Simulation summary

We ran r2SCAN meta-GGA on Pd3ZnIn2 (space group #123) and found that its volume is 16.3 A^3/atom.

We ran HSE06 + SOC on holes in BaSrTi2N4 (space group P4mm) and found that its Seebeck coefficient at 300 K and a carrier concentration of 1e+18 cm⁻³ is 647 uV/K, its Seebeck coefficient at 300 K and a carrier concentration of 1e+19 cm⁻³ is 450 uV/K, its Seebeck coefficient at 300 K and a carrier concentration of 1e+20 cm⁻³ is 261 uV/K and its Seebeck coefficient at 300 K and a carrier concentration of 1e+21 cm⁻³ is 109 uV/K.